Crystal & Space group & Method & Unit cell volume [Å³] & Number of atoms in the cell & Volume per atom [Å³] \\
\hline
Na$_{4}$KI$_{5}$ & Immm, #71 & r²SCAN & 719.4 & 20 & 35.97 \\